| Crystal | Symmetry | System | Method | Remark | Result |
|---|---|---|---|---|---|
| PbSnS<sub>2</sub> | R-3m, #166 | under biaxial strain of +1% in the (0001) plane | MS1 | - | strain energy per atom 1.210 meV per atom; mean biaxial stress (tension positive) 0.818 GPa |
| bcc chromium metal | - | dilute Sn impurity | DFT (r2SCAN) | it replaces Cr | solution enthalpy referenced to the pure solute element 0.96 eV; dissolution enthalpy under solute-saturated conditions 0.96 eV; volume change of the host lattice 8.0 Å³ per solute atom |